Ag3Sn2 (C2/m) by HSE06 hybrid DFT → cell volume V (Z = 2) 218.8 Å³, volume per atom 21.88 Å³
Cd2STe (P-4m2, No. 115) by DFT (PBEsol) → conventional cell volume (4 atoms) 117.0 Å³
WMoSi2C4 (P3m1, No. 156) by r2SCAN meta-GGA → cell volume (8 atoms) 91.86 Å³
MoNiGe2 (P4mm, No. 99) by DFT-LDA → unit-cell volume (Z = 1) 58.05 Å³
Ge2Si (P3m1, No. 156) by PET-OMat-S (machine-learned potential) → volume of the unit cell (6 atoms) 135.3 Å³
C2H12B2N2 (P2_1/c, No. 14) by DFT-LDA → unit cell volume (Z = 2) 236.1 Å³
TiWGe2Si2 (C2, No. 5) by DFT (PBEsol) → cell volume 172.6 Å³, number of atoms in the cell 12
Mn2Zr2CSi2 (I4/mmm, No. 139) by r2SCAN meta-GGA (remark: doubtful) → unit-cell volume (14 atoms) 209.3 Å³, volume per atom 14.95 Å³